First-principles data

formula; space group; system; expt.; method; remark; result
Ag3NbSe2S2; Cmm2; W on Nb's site; -; DD-RSH-CAM; -; "transition level above valence band (+1/0) 1.24 eV; transition level below conduction band (+1/0) 1.73 eV; transition level above valence band (0/-1) 2.46 eV; transition level below conduction band (0/-1) 0.52 eV"
Cd4TeSeS2; I-42m; Li on Cd's site; -; DD-RSH-CAM; further charges may be stable; "transition level above valence band (+1/-1) 0.30 eV; transition level below conduction band (+1/-1) 1.73 eV"
cubic Y2O3; -; complex formed by an Al-on-Y substitution and a F-on-O substitution; -; HSE06; -; "transition level above valence band (+2/+1) 0.64 eV; transition level below conduction band (+2/+1) 5.02 eV; transition level above valence band (+1/0) 4.99 eV; transition level below conduction band (+1/0) 0.67 eV; transition level above valence band (0/-1) 5.03 eV; transition level below conduction band (0/-1) 0.63 eV"
monoclinic ordered AgAlSe1.5S0.5; C2, monoclinic; S monovacancy; -; DD-RSH-CAM; -; "transition level above valence band (+2/0) 1.25 eV; transition level below conduction band (+2/0) 1.87 eV; transition level above valence band (0/-1) 2.64 eV; transition level below conduction band (0/-1) 0.49 eV"
cubic C; Fd-3m, cubic; Li interstitial; -; HSE06; further charges may be stable; "transition level above valence band (+1/0) 4.74 eV; transition level below conduction band (+1/0) 0.56 eV"
alpha-Ge; -; complex formed by a substitutional Si atom and a F interstitial; -; r²SCAN; -; transition level above valence band (+1/-1) -0.05 eV
K3OI; Pm-3m; N on O's site; -; DD-RSH-CAM; -; "transition level above valence band (+1/0) 2.41 eV; transition level below conduction band (+1/0) 1.83 eV"
rhombohedral calcium nickel oxide Ca4NiO6; R-3c, rhombohedral; O monovacancy; -; HSE06; further charges may be stable; "transition level above valence band (+2/+1) 0.41 eV; transition level below conduction band (+2/+1) 2.63 eV"
scheelite-type BaWO4; -; H interstitial; -; DD-RSH-CAM; further charges may be stable; "transition level above valence band (+1/-1) 5.61 eV; transition level below conduction band (+1/-1) 2.66 eV"
monoclinic Ba2Si3O8; P2_1, monoclinic; P-on-Si substitution, crystallographic site 2a located at 0.15, 0.02, 0.39; -; DD-RSH-CAM; -; "transition level above valence band (+1/-1) 7.16 eV; transition level below conduction band (+1/-1) 1.61 eV"
trigonal InGeTe3; P-31m, trigonal; F-on-Te substitution; -; r2SCAN+rVV10 with HSE06 band edges; -; "transition level above valence band (+1/-1) 0.63 eV; transition level below conduction band (+1/-1) 0.42 eV"
cubic Dy2O3; -; Mo interstitial; -; r2SCAN with HSE06 band edges; "further charges may be stable; 4f levels left out"; "transition level above valence band (+6/+5) 0.53 eV; transition level below conduction band (+6/+5) 4.96 eV; transition level above valence band (+5/+4) 1.09 eV; transition level below conduction band (+5/+4) 4.39 eV; transition level above valence band (+4/+3) 1.34 eV; transition level below conduction band (+4/+3) 4.14 eV"
monoclinic copper gallium aluminum selenide Cu3GaAl2Se6; C2, monoclinic; Se monovacancy, Wyckoff position 4c at (0.08, 0.12, 0.17); -; HSE06; -; "transition level above valence band (+2/0) 0.43 eV; transition level below conduction band (+2/0) 1.48 eV; transition level above valence band (0/-1) 1.29 eV; transition level below conduction band (0/-1) 0.62 eV; transition level above valence band (-1/-2) 1.71 eV; transition level below conduction band (-1/-2) 0.20 eV"
Ti3O3N2; Cmcm; interstitial N; -; r2SCAN with HSE06 band edges; further charges may be stable; "transition level above valence band (+3/-1) 1.50 eV; transition level below conduction band (+3/-1) 1.23 eV"
skippenite (Bi2TeSe2); R-3m; Se vacancy; -; r2SCAN+rVV10 with HSE06 band edges; -; "transition level above valence band (+2/0) 0.81 eV; transition level below conduction band (+2/0) 0.38 eV"
CdZnGe2P4; I-4; Cd vacancy; -; HSE06; -; "transition level above valence band (+2/+1) 0.36 eV; transition level below conduction band (+2/+1) 1.49 eV"
diamond cubic Si; Fd-3m; Zn on Si's site; Si (Fd-3m): defect level above the valence band 0.31 eV (for Zn, first acceptor state), defect level above the valence band 0.32 eV (for Zn, double acceptor, 0/-, substitutional); r²SCAN; -; "transition level above valence band (0/-1) 0.18 eV; transition level above valence band (-1/-2) 0.45 eV"
cubic Sc2O3; Ia-3; Zr on Sc's site next to a vacancy of Sc; -; PBE0; the host may rearrange around Zr_Sc–v_Sc(+1); transition level above valence band (+1/-2) 1.95 eV
orthorhombic Si2N2O; Cmc2_1, orthorhombic; complex formed by a N monovacancy and a Si monovacancy; -; r²SCAN; v_N–v_Si can rearrange into a lower defect; "transition level above valence band (+2/+1) -0.13 eV; transition level above valence band (+1/0) 0.34 eV"
hexagonal sodium magnesium sulfide Na6MgS4; P6_3mc, hexagonal; H interstitial; -; r2SCAN with HSE06 band edges; further charges may be stable; "transition level above valence band (+1/-1) 2.22 eV; transition level below conduction band (+1/-1) 1.34 eV"
zincite (ZnO); -; complex formed by an O monovacancy and a Zn monovacancy; -; r²SCAN; -; transition level above valence band (+1/0) -0.02 eV
monoclinic Tm4O4(BO3)Cl; P2_1/c, monoclinic; S-on-Cl substitution; -; r2SCAN with HSE06 band edges; 4f levels left out; "transition level above valence band (+3/+1) 0.99 eV; transition level below conduction band (+3/+1) 5.54 eV; transition level above valence band (+1/0) 1.69 eV; transition level below conduction band (+1/0) 4.85 eV; transition level above valence band (0/-1) 2.09 eV; transition level below conduction band (0/-1) 4.44 eV"
orthorhombic indium gallium nitride InGa2N3; Cmc2_1, orthorhombic; C-on-N substitution, crystallographic site 4a located at 0, 0.19, 0.59; -; HSE06; further charges may be stable; "transition level above valence band (0/-1) 0.87 eV; transition level below conduction band (0/-1) 1.29 eV"
AgVO3·H2O; Pnma; Mo on V's site; -; r2SCAN+rVV10 with HSE06 band edges; -; transition level above valence band (0/-1) 2.84 eV